Bi1 H1 Rh3 (Pm-3m) was studied in r2SCAN, where its absorption of a small sphere in water (400 to 700 nm) equals 8.2 μm²/μm³ and its absorption of a small sphere in water (700 to 1350 nm) equals 1.8 μm²/μm³.
Ga9 Pd3 Yb2 (C2/c) was studied in r2SCAN, where its absorption of a small sphere in water (400 to 700 nm) equals 10 μm²/μm³ and its absorption of a small sphere in water (700 to 1350 nm) equals 3.2 μm²/μm³.
Hf6MnRu5 (Immm) was studied in r2SCAN, where its absorption of a small sphere in water (400 to 700 nm) equals 9.5 μm²/μm³ and its absorption of a small sphere in water (700 to 1350 nm) equals 4.1 μm²/μm³.
Within r2SCAN, Y3RhPt2Zn2Sn (Amm2) is found to have an absorption of a small sphere in water (400 to 700 nm) of 17 μm²/μm³ and an absorption of a small sphere in water (700 to 1350 nm) of 7.2 μm²/μm³.
Within r2SCAN, Mo2 Pd4 Pt3 (P-1) is found to have an absorption of a small sphere in water (400 to 700 nm) of 7.9 μm²/μm³ and an absorption of a small sphere in water (700 to 1350 nm) of 2.5 μm²/μm³.
Al16 Pd9 Sr2 (Immm) was studied in r2SCAN, where its absorption of a small sphere in water (400 to 700 nm) equals 21 μm²/μm³ and its absorption of a small sphere in water (700 to 1350 nm) equals 4.2 μm²/μm³.
Ag6 Au5 Pd1 (Immm) was studied in r2SCAN, where its absorption of a small sphere in water (400 to 700 nm) equals 32 μm²/μm³ and its absorption of a small sphere in water (700 to 1350 nm) equals 1.8 μm²/μm³.
Within r2SCAN, Ti4ZnAlC2 (P-6m2) is found to have an absorption of a small sphere in water (400 to 700 nm) of 14 μm²/μm³ and an absorption of a small sphere in water (700 to 1350 nm) of 6.7 μm²/μm³.
Al1 In1 Zr6 (Pm-3) was studied in r2SCAN, where its absorption of a small sphere in water (400 to 700 nm) equals 16 μm²/μm³ and its absorption of a small sphere in water (700 to 1350 nm) equals 4.1 μm²/μm³.
Within r2SCAN, Ag1 Ge4 Pt2 (C2/m) is found to have an absorption of a small sphere in water (400 to 700 nm) of 16 μm²/μm³ and an absorption of a small sphere in water (700 to 1350 nm) of 4.0 μm²/μm³.
Mg5Rh2 (P63/mmc) was studied in r2SCAN, where its absorption of a small sphere in water (400 to 700 nm) equals 21 μm²/μm³ and its absorption of a small sphere in water (700 to 1350 nm) equals 4.9 μm²/μm³.
In4 Ni1 Pt1 (P4/mmm) was studied in r2SCAN, where its absorption of a small sphere in water (400 to 700 nm) equals 18 μm²/μm³ and its absorption of a small sphere in water (700 to 1350 nm) equals 4.0 μm²/μm³.